Simulation summary

crystal & space group & case & functional & remark & VBM depth below vacuum [eV] \\
\hline
monoclinic SrSiS$_{3}$ (11-1) & C2/m & terminated by S over S and SiS, from the bulk band edges & hybrid DFT (HSE06) & - & 6.68 \\
ordered Mg$_{0.5}$Zn$_{0.5}$Sn$_{2}$O$_{3}$ & - & 2D sheet & DFT (r2SCAN) & doubtful & 5.32 \\
orthorhombic Ba$_{2}$InSbSe$_{5}$ (100) & Cmc2$_{1}$ & terminated by Ba$_{2}$InSbSe$_{5}$ over Ba$_{2}$InSbSe$_{5}$, from the bulk band edges & hybrid DFT (HSE06) & - & 4.76 \\
AgBiCu2F8 & I422 & (001) surface, ending in half a plane of Cu over 4 F, from the bulk band edges & hybrid DFT (HSE06) & - & 7.87 \\
monoclinic Ga$_{4}$SnO$_{8}$ (001) & C2/m & terminated by O over Ga, from the bulk band edges & DFT (r2SCAN) & - & 8.36 \\
rhombohedral Na$_{3}$Au$_{5}$S$_{4}$ (10-11) & R-3m & - & DFT (r2SCAN) & - & 4.50 \\
orthorhombic ordered GeSe$_{0.75}$S$_{0.25}$ (010) & Pmn2$_{1}$ & terminated by Ge$_{2}$Se$_{2}$ over Ge$_{2}$SeS, from the bulk band edges & hybrid DFT (HSE06) & - & 4.59 \\
AgScP2S6 & P-31c & (0001) surface, ending in 3 S over P, from the bulk band edges & hybrid DFT (HSE06) & - & 6.79 \\
Gd3NbO7 & Cmcm & (110) surface, ending in half a plane of O over 2 O and Gd, from the bulk band edges & DFT (r2SCAN) & - & 6.11 \\
Sb2SSe2 & - & sheet, two layers, turned 180°, Se over Se & rev-vdW-DF2 & - & 5.50 \\
tetragonal KO$_{3}$ (potassium ozonide) & I4/mcm & (101) facet, terminated by O over O and K$_{2}$O$_{2}$, from the bulk band edges & DFT (r2SCAN) & - & 5.50 \\
Sb16Se21S3 & P-1 & (1-11) surface, ending in 4 Se over 3 Se, from the bulk band edges & r2SCAN+rVV10 & - & 5.79 \\